Boltzmann transport at a constant relaxation time (r2SCAN's bands fitted to HSE06's, with spin-orbit coupling) run on Li₂BaSiTe₄ (I-42m), temperature: 300, bands: hse06, doping: 19 finished: thermoelectric power from the band structure alone for 10¹⁹ holes/cm³ at 300 K = 223 μV/K, hole inertial (conductivity) effective mass at 300 K for p = 10¹⁹ cm⁻³ = 0.56 m0, Nv*K* (p-type, 10¹⁹ cm⁻³, 300 K) = 0.9, maximum p-type power factor at 300 K (τ = 10 fs) = 3.0 μW/(cm K²), p-type PF_max (best axis, 300 K, τ = 10 fs) = 3.5 μW/(cm K²), best-to-worst-axis S²σ ratio at 300 K, at the hole concentration that maximizes the best-axis S²σ = 1.8